Simulation summary

[r2SCAN+rVV10] rhombohedral SnTiF6 (R-3): mass per unit volume = 3.96 g/cm³, cohesive energy per atom = 4.91 eV atom⁻¹